When Sc2HfSe4 (C2/m, monoclinic) is calculated with r2SCAN, the real dielectric function ε1(633 nm) is 1.8 and the ε″(633 nm) is 4.1.
When yttrium scandate (P6_3cm, hexagonal) is calculated with r2SCAN, the dω_max/dP is 5.3 cm-1/GPa, the mode Grüneisen parameter γ of the highest optical phonon is 1.21, the min. Grüneisen γ (modes ≥ 50 cm-1) is -0.1 and the bulk modulus is 162 GPa.
When the (001) facet of Mg4VO5 (I4/m, tetragonal) is calculated with r²SCAN+rVV10, the surface energy is 1.4 J/m².
We ran r2SCAN on a neutral Ni-on-Sc antisite defect (NiSc) in L21 ScNi2Ga (32 atoms/cell) and found that its N(E) within ~0.4 eV of EF is 0.639 states/eV per atom.
We ran r2SCAN on thallium(III) phosphate (Cmcm, orthorhombic) (for T = 300 K) and found that its third-order anharmonic force in classically sampled thermal configurations as a percent of the harmonic force is 13, its four-phonon percentage of the total scattering rate of heat-carrying phonons is 22 and its off-diagonal contribution to lattice thermal conductivity in percent is 8.
When Fr2KVF6 (R-3m, rhombohedral) is calculated with HSE06, the computed VBM–CBM gap is 3.7 eV.
When Zr6In2N (Fm-3m, cubic) is calculated with r2SCAN, the Zr 4d orbital occupancy per atom is 2.9, the occupied Zr 4d band centre relative to EF is -1.60 eV, the In 5s orbital occupancy per atom is 1.1, the occupied In 5s band centre relative to EF is -6.25 eV, the In 5p orbital occupancy per atom is 2.5 and the occupied In 5p band centre relative to EF is -2.25 eV.
We ran r²SCAN+rVV10 on C6H6NO6PZn (P2_1/m, monoclinic) and found that its convex hull distance ΔE_hull is 183 meV atom⁻¹, its cohesive energy of the solid is 5.00 eV per atom and its density is 2.23 g/cc.
We ran PBEsol on W2Si (P-31m) (-1% biaxial strain in the (0001) plane) and found that its volume per atom is 17 Å3/atom.
When CuInSiSe4 (I-4, tetragonal) is calculated with r2SCAN, the NLO coefficient d_powder is 47.2 pm/V, the max. d_SHG (all polarizations parallel) is 64.5 pm/V and the Miller's delta is 0.167 pm/V.
We ran r2SCAN on SrSc2Ir9 (R-3m, rhombohedral) and found that its absorption cross section per unit volume of a small sphere in water from 400 to 700 nm is 11 μm²/μm³ and its absorption cross section per unit volume of a small sphere in water from 700 to 1350 nm is 3.0 μm²/μm³.
We ran r2SCAN on Na2Ga2SiS6 (Fdd2) and found that its electron effective mass along a is 0.27 m₀, its electron effective mass along c is 0.43 m₀ and its electron effective mass along the b axis is 0.64 m₀.
When strontium ye'elimite (Sr4Al6O12(SO4)) (I-43m, cubic) is calculated with r2SCAN, the electron band mass is 0.51 m₀.
We ran r2SCAN on Cd2ZnS2Te (I-4m2) and found that its lowest q = 0 optical phonon frequency ν_opt (minus sign if imaginary) is 37.35 cm^-1.
We ran r2SCAN on Pd9PtSb2 (P4/mmm, tetragonal) and found that its volume per atom is 16 Å3/atom.
When Sr2LaNbN4 (Pmn2_1, orthorhombic) is calculated with r2SCAN (remark: signs depend on the cell's orientation), the frequency-doubling coefficient d33 is -19.1 pm/V, the frequency-doubling coefficient d32 is 7.32 pm/V and the frequency-doubling coefficient d31 is 6.30 pm/V.
When ZrPd2Au (Pmmn, orthorhombic) is calculated with r2SCAN, the N(EF) is 0.39 per eV per atom.
We ran r2SCAN on Sc2HfIr5B2 (P4/mbm, tetragonal) and found that its real dielectric function ε1(633 nm) is 11 and its ε″(633 nm) is 19.
We ran r2SCAN on gadolinium pyrosilicate (C2/m, monoclinic) and found that its single-axis rms displacement u_rms (Gd, 298 K) is 0.074 Å, its single-axis rms displacement u_rms (Si, 298 K) is 0.069 Å and its single-axis rms displacement u_rms (O, 298 K) is 0.097 Å.
We ran r2SCAN on Ag2HfF6 (P-62m, hexagonal) and found that its convex hull distance ΔE_hull is 15 meV atom⁻¹, its cohesive energy of the solid is 4.73 eV per atom, its density is 7.57 g/cc and its formation energy per atom including spin-orbit coupling is -2.793 eV per atom.
When ordered Rb0.5K0.5Se3 (C2/m, monoclinic) is calculated with SG4, the N(E) within ~0.2 eV of EF is 0.839 states/eV per atom.
We ran r²SCAN+U on Ag2CuMnO4 (P2/m, monoclinic) (for T = 600 K) and found that its third-order anharmonic force in classically sampled thermal configurations as a percent of the harmonic force is 23, its four-phonon percentage of the total scattering rate of heat-carrying phonons is 24 and its off-diagonal contribution to lattice thermal conductivity in percent is 6.
When Fe2ZnGa (P4/mmm, tetragonal) is calculated with r2SCAN, the interband ε2 at 3 eV is 19 and the interband ε2 at 5 eV is 11.
We ran r²SCAN+U on vistepite (Mn4SnH2Si4B2O18) (remark: without LO-TO splitting) and found that its maximum zone-center phonon frequency (no LO-TO splitting) is 3492 cm^-1.
When C12H34Cl2N4O2P2Pt (P-1, triclinic) is calculated with r²SCAN+rVV10, the principal EFG component Vzz at the P site is -5.37 ×10²¹ V/m², the η of the EFG at P is 0.09, the principal EFG component Vzz at the O site is -13.9 ×10²¹ V/m², the η of the EFG at O is 0.81, the unsigned quadrupole coupling constant (QCC) of O is 8.60 MHz and the position of the highest-frequency peak in the oxygen NQR spectrum is 2.35 MHz.
We ran HSE06 with spin–orbit coupling on valence-band holes in LiIn(IO3)4 (P-1, triclinic) and found that its highest power factor normalised by the relaxation time at 300 K is 5.9 ×10¹⁰ W/(m K² s), its highest power factor normalised by the relaxation time at 600 K is 9.8 ×10¹⁰ W/(m K² s) and its highest power factor normalised by the relaxation time at 900 K is 13 ×10¹⁰ W/(m K² s).
We ran r²SCAN+U on bilayer nickelate La326 and found that its centroid of the La-projected phonon DOS is 139 cm^-1, its centroid of the Ni-projected phonon DOS is 210 cm^-1 and its centroid of the O-projected phonon DOS is 354 cm^-1.
When YAsO3 (R-3, rhombohedral) is calculated with r²SCAN+rVV10 shifted to the HSE06 gap, the static refractive index n(0) is 1.85, the electronic part of the relative permittivity (εel) is 3.41, the 589 nm refractive index is 1.88, the optical anisotropy Δn in the long-wavelength limit is 0.051, the birefringence Δn at 589 nm is 0.058 and the Abbe number (νd) is 35.
We ran r²SCAN with spin–orbit coupling on YMnAl5 (P4/mmm) and found that its orbital moment μL of Y for spins parallel to the c axis is -0.003 μ_B and its orbital moment of Y for a-axis magnetisation is -0.001 μ_B.
We ran WC on In6BiSb2Te2Se (C2/m) and found that its N(E) within ~0.4 eV of EF is 0.400 states/eV per atom.
When C18H6Ca3O12 (R-3, rhombohedral) is calculated with r²SCAN+rVV10, the convex hull distance ΔE_hull is 171 meV atom⁻¹, the cohesive energy of the solid is 6.00 eV per atom and the density is 2.02 g/cc.
When Mg2CoAl3O8 (R-3m, rhombohedral) is calculated with r²SCAN+rVV10, the density is 4.01 g/cc, the formation energy ΔEcp relative to the most competing phases is -1 meV atom⁻¹ and the cohesive energy of the solid is 5.99 eV per atom.